Simulation summary

We ran PET-OMat-S (machine-learned potential) on RuWHf2N4 in Pmmm, No. 47 and found that its unit cell volume (8 atoms) is 86.99 Å³. We ran r²SCAN on VIr3 in Pm-3m and found that its unit cell volume (Z = 1) is 55.58 Å³ and its volume per atom is 13.89 Å³. We ran r²SCAN on CuBiS in Pnma, No. 62 and found that its unit cell volume (12 atoms) is 286.7 Å³. We ran r²SCAN on NbSiAs in P4/nmm, No. 129 and found that its unit cell volume (6 atoms) is 97.04 Å³.